ordered HfAs0.25P0.75 in R-3m was studied in r2SCAN, where its energy above hull equals 95 meV/atom, its cohesive energy equals 6.11 eV/atom, its states at Fermi level equals 0.39 per eV per atom, its unenhanced Sommerfeld coefficient equals 1.84 mJ/(mol K²), its density equals 10.01 g/cm³ and its formation energy with spin-orbit coupling equals -1.295 eV/atom.

Within r2SCAN, Ga3Y2Ge2 in C2/m is found to have an energy above hull of 65 meV/atom, a cohesive energy of 4.09 eV/atom, a states at Fermi level of 0.28 per eV per atom, an unenhanced Sommerfeld coefficient of 4.55 mJ/(mol K²) and a density of 6.31 g/cm³.

Fe2Ni9Ag in P4/mmm was studied in r2SCAN, where its energy above hull equals 88 meV/atom, its cohesive energy equals 4.51 eV/atom, its states at Fermi level equals 0.64 per eV per atom, its unenhanced Sommerfeld coefficient equals 18.1 mJ/(mol K²) and its density equals 9.18 g/cm³.

Within r2SCAN, Pt4Pd2V in C2/m is found to have an energy above hull of 56 meV/atom, a cohesive energy of 5.36 eV/atom, a states at Fermi level of 0.91 per eV per atom, an unenhanced Sommerfeld coefficient of 14.98 mJ/(mol K²), a density of 16.68 g/cm³ and a formation energy with spin-orbit coupling of -0.267 eV/atom.